Computed values

titanium orthosilicate (TiSiO4) (#65) by r²SCAN => cell volume V 109.4 Å³, number of atoms in the cell 12
SiGe (#8) by MACE-MPA-0 (machine-learned potential) => unit cell volume 260.9 Å³, number of formula units Z 6, volume per atom 21.74 Å³
CaBaHfZrO6 (#6) by r²SCAN => unit cell volume (10 atoms) 141.0 Å³
Bi4Se3 (#166) by GFN1-xTB (tight binding) => cell volume V (hexagonal axes, Z = 3) 576.3 Å³